SrPbMnBr6 (P-31c) by r2SCAN+U+rVV10 -> unit cell volume 591.7 Å³, number of formula units Z 2
Y₄NiRh₂ (R-3m) by DFT-r2SCAN -> unit cell volume (hexagonal axes, 21 atoms) 468.5 Å³
K₃RbLi₂Bi₂ (Pm) by HISS -> unit cell volume 308.7 Å³, number of formula units Z 1
Sc₄B₃Bi (P-6m2) by DFT-r2SCAN -> unit cell volume 1332 Å³, number of atoms in the cell 80
ordered In₂S₂Te₀.₅Se₀.₅ (P1) by DFT-PBE -> unit cell volume (10 atoms) 251.3 Å³
SnC (P-4m2) by MS2 -> unit cell volume (8 atoms) 133.8 Å³
Ba3La (P-6m2) by HISS -> unit cell volume 229.3 Å³, number of formula units Z 1
C11H10O2 (P21) by r2SCAN+rVV10 -> unit cell volume 405.3 Å³, number of atoms in the cell 46
cubic perovskite SrFeO₃ (Pm-3m) by DFT-r2SCAN -> unit cell volume (5 atoms) 56.15 Å³
Cu₂ZnCl₄ (I-4) by r2SCAN+rVV10 -> unit cell volume 289.7 Å³, number of atoms in the cell 14
PbSc2ZrO6 (R32) by SevenNet-l3i5+D3(BJ) (machine-learned potential) -> unit cell volume (hexagonal axes) 383.2 Å³, number of formula units Z 3, volume per atom 12.77 Å³
Sc6Pb2S (P-3m1) by MACE-MPA-0 (machine-learned potential) -> unit cell volume 206.8 Å³, number of atoms in the cell 9
L12 Pd₃Au by DFT-PBEsol -> unit cell volume 60.71 Å³, number of atoms in the cell 4, volume per atom 15.18 Å³
Ti₅VFe₆ (Immm) by DFT-PBEsol -> unit cell volume (Z = 2) 292.3 Å³, volume per atom 12.18 Å³
GaAl₂P₃ (Imm2) by DFT-PBEsol -> unit cell volume (Z = 2) 244.2 Å³
Fr2CuF5 (P4/mmm) by DFT-PBEsol (remark: doubtful) -> unit cell volume 175.1 Å³, number of atoms in the cell 8